Simulation summary

BaAl₄O₇ (C2/c), at 300 kelvin; r²SCAN; ω at 50% κ_ph accumulation 58 cm⁻¹; ω at 90% κ_ph accumulation 331 cm⁻¹
ZnSnP₂O₇ (P1̄), at 300 kelvin; r²SCAN; ω at 50% κ_ph accumulation 37 cm⁻¹; ω at 90% κ_ph accumulation 226 cm⁻¹
half-Heusler CePdBi, at 300 kelvin; r2SCAN+rVV10; ω at 50% κ_ph accumulation 51 cm⁻¹; ω at 90% κ_ph accumulation 93 cm⁻¹
CaCuO2 (P4/mmm), at 300 K; r²SCAN; ω at 50% κ_ph accumulation 140 cm⁻¹; ω at 90% κ_ph accumulation 294 cm⁻¹
AlAsO₃ (R3̄), at 300 kelvin; r2SCAN+rVV10; ω at 50% κ_ph accumulation 70 cm⁻¹; ω at 90% κ_ph accumulation 186 cm⁻¹
BaSrMgAs₂ (Cmc2₁), at 600 kelvin; r2SCAN+rVV10; ω at 50% κ_ph accumulation 37 cm⁻¹; ω at 90% κ_ph accumulation 98 cm⁻¹
W₂C (Pbcn), at 600 kelvin; r²SCAN; ω at 50% κ_ph accumulation 91 cm⁻¹; ω at 90% κ_ph accumulation 174 cm⁻¹